CsH(110) (Fm-3m)/SnSe(100) (Pnma) by r2SCAN+rVV10 => ideal work of separation (W_sep) 0.44 J m-2, shortest interfacial contact distance 1.94 Å, interfacial dipole energy -2.05 eV
MoTe2(0001) (P63/mmc)/GeF2(101) (P212121) by r2SCAN+rVV10 => ideal work of separation (W_sep) 0.213 J m-2, shortest interfacial contact distance 3.43 Å, interfacial dipole energy 0.0176 eV
NiAl(110) (Pm-3m)/Si3Ge(112) (P-4m2) [diamond structure (110)] by r2SCAN+rVV10 (remark: this method failed a lab check: work of separation) => ideal work of separation (W_sep) 2.53 J m-2
I4/mmm Pa(110) on I41/amd BaCu2O2(100) by r2SCAN+rVV10 (remark: this method failed a lab check: work of separation) => ideal work of separation (W_sep) 2.09 J m-2
I-42d CuGaS2(110) on Pm-3m SrZrO3(110) by r2SCAN+rVV10 => ideal work of separation (W_sep) 1.09 J m-2, shortest interfacial contact distance 1.83 Å, interfacial dipole energy 0.916 eV
interface between Re(0001) and YTaO4(010) by r2SCAN+rVV10 (remark: this method failed a lab check: a work of adhesion's change between two substrates) => separation work 0.88 J m-2, work of adhesion (limited to the metal's work of cohesion) 0.88 J m-2, angle of contact 136 deg
Sb2Te3(0001) (R-3m)/Li2CeP2(0001) (P-3m1) by r2SCAN+rVV10 => ideal work of separation (W_sep) 0.428 J m-2, shortest interfacial contact distance 3.24 Å, interfacial dipole energy 0.847 eV
TlCl(100) (Pm-3m)/SrO(100) (Fm-3m) by r2SCAN+rVV10 => ideal work of separation (W_sep) 0.287 J m-2, shortest interfacial contact distance 2.86 Å, interfacial dipole energy 0.703 eV
P4/nmm LaOF(001) on P4/nmm SrTiN2(001) by r2SCAN+rVV10 => ideal work of separation (W_sep) 1.42 J m-2, shortest interfacial contact distance 2.30 Å, interfacial dipole energy 1.82 eV
I4/mcm Cr5B3(112) on R-3m Bi2GeTe4(0001) by r2SCAN+rVV10 (remark: this method failed a lab check: work of separation) => ideal work of separation (W_sep) 2.49 J m-2
F-43m BP(110) on Fd-3m Ge(110) by r2SCAN+rVV10 => ideal work of separation (W_sep) 2.12 J m-2, shortest interfacial contact distance 2.05 Å, interfacial dipole energy 0.682 eV
Zr3O(0001) (R-3c)/CoSi2(111) (Fm-3m) by r2SCAN+rVV10 => ideal work of separation (W_sep) 4.07 J m-2, shortest interfacial contact distance 2.51 Å, contact potential difference Φ(Zr3O) − Φ(CoSi2) -0.86 eV
PrMg2(111) (Fd-3m)/HfO2(111) (Fm-3m) by r2SCAN+rVV10 (remark: this method failed a lab check: work of separation) => ideal work of separation (W_sep) 1.28 J m-2
MgO(100) (Fm-3m)/BaAgP(10-10) (P63/mmc) by r2SCAN+rVV10 => ideal work of separation (W_sep) 0.419 J m-2, shortest interfacial contact distance 2.45 Å, interfacial dipole energy -0.489 eV
SrF2(111) (Fm-3m)/CsF(100) (Fm-3m) by r2SCAN+rVV10 => ideal work of separation (W_sep) 0.254 J m-2, shortest interfacial contact distance 2.50 Å, interfacial dipole energy 1.52 eV
ScGe(010) (Cmcm)/CaGe2O5(100) (P-1) by r2SCAN+rVV10 (remark: this method failed a lab check: work of separation) => ideal work of separation (W_sep) 2.09 J m-2